Compound; Space group; Method; Result
Hg6S3Se2Te; R3m; r2SCAN; "unit cell volume (hexagonal axes) 1033 Å³; number of atoms in the cell 36; volume per atom 28.70 Å³"
RbCu2VS4; Ama2; r2SCAN+rVV10; "cell volume V 708.5 Å³; number of atoms in the cell 32; volume per atom 22.14 Å³"
Mg2Cd2Zn2Se3S3; P1; HISS; "cell volume V (12 atoms) 287.2 Å³; volume per atom 23.94 Å³"
Mg7Tl; P-6m2; MACE-MPA-0 (machine-learned potential); "cell volume 185.2 Å³; number of atoms in the cell 8"
Zr2SiN4; Pnma; r2SCAN; volume of the unit cell (Z = 4) 342.4 Å³
WNi2; C2/m; HISS; "volume of the conventional unit cell 143.4 Å³; number of atoms in the cell 12"
K2S3O10; C2; r2SCAN; "unit cell volume 469.2 Å³; number of formula units Z 2"
MnF4; Cmce; r2SCAN+rVV10; "conventional cell volume (Z = 4) 222.4 Å³; volume per atom 11.12 Å³"
SnGeSi2O8; P3; MACE-MPA-0 (machine-learned potential); "conventional cell volume 220.5 Å³; number of formula units Z 1"
Hf6NO; R-3; r2SCAN; "volume of the unit cell (hexagonal axes) 413.9 Å³; number of atoms in the cell 24; volume per atom 17.25 Å³"
K2CaHfS4; P2/m; r2SCAN+D3(BJ)-ATM; "unit-cell volume 193.5 Å³; number of formula units Z 1"
CuInSiSe4; C2; PET-OMAD-S (machine-learned potential); unit cell volume (Z = 2) 342.0 Å³
ScHf2N; C2/m; r2SCAN; "conventional cell volume (Z = 36) 2445 Å³; volume per atom 16.98 Å³"
pyrite-type CuSe2; -; r2SCAN; unit cell volume (12 atoms) 230.5 Å³
TiS2; P6_3mc; HSE06+D3(BJ); "cell volume 109.5 Å³; number of formula units Z 2"
ordered Cd0.75Mg0.25Se; I-42m; PBEsol; "cell volume 441.6 Å³; number of atoms in the cell 16"
KIrTe2; P6_3/mmc; MACE-MPA-0+D3(BJ) (machine-learned potential); "volume of the unit cell 217.3 Å³; number of formula units Z 2"
LiB6C; Amm2; PBEsol; "unit cell volume (32 atoms) 236.6 Å³; volume per atom 7.392 Å³"
zincblende LiCl; -; r2SCAN+D4; "unit cell volume 160.7 Å³; number of atoms in the cell 8"
Y2Si3O9; P6_3/mcm; LDA; unit cell volume (28 atoms) 362.7 Å³
WRuO4; Cmmm; PBEsol; "cell volume 128.9 Å³; number of formula units Z 2"
Hf2SnO; Cc; LDA; unit cell volume (16 atoms) 276.2 Å³
Sr2FeO3Cl; I4mm; r2SCAN+U; "unit cell volume 240.4 Å³; number of formula units Z 2"
Co5NiAl2; Amm2; SevenNet-l3i5 (machine-learned potential); "unit-cell volume 181.7 Å³; number of atoms in the cell 16; volume per atom 11.36 Å³"